r²SCAN+rVV10 run on rhombohedral Mn3PtS8 (R-3m) finished: vacuum level difference between the two sides of the monolayer = 0.02 eV, monolayer thickness excluding van der Waals radii = 2.65 Å, relaxation strain of the exfoliated layer = 0.0 %, bulk layer spacing d = 5.73 Å, d_min (interlayer, atom to atom) = 3.64 Å